monoclinic AlHBr$_{4}$ in #15 was studied in r²SCAN + SOC, where its valence spin splitting equals 0.00 meV, its valence spin splitting coefficient α equals 0.00 eV Å, its conduction spin splitting equals 0.00 meV and its conduction spin splitting coefficient α equals 0.00 eV Å.